Compound, Space group, System, Functional, Remark, Result
Fe₃Ni₁₂Ge, Im3̄m, (110)-oriented surface, DFT (r2SCAN), -, surface energy σ 2.4 J/m^2
Bi₄(P₂Se₆)₃, P1̄, -, r²SCAN+rVV10, -, rate of change of the band gap with pressure -62.0 meV/GPa; calculated bandgap volume deformation potential αV 1.51 eV; calculated slope of the minimum direct gap vs. ln(V/V0) 1.53 eV; bulk modulus 24.3 GPa
Co₂FeSi, Fm3̄m, dilute solid solution of antimony, DFT (r2SCAN), it replaces Si; with a chemical potential of -1.23 eV for the replaced atom, dissolution energy from the elemental solute 1.23 eV
AgCd₂InSe₄, I4̄2m, point defect Sr_Ag, hybrid DFT (HSE06), -, (0/+1) thermodynamic transition level above the valence band edge 1.18 eV; (0/+1) thermodynamic transition level below the conduction band edge 0.01 eV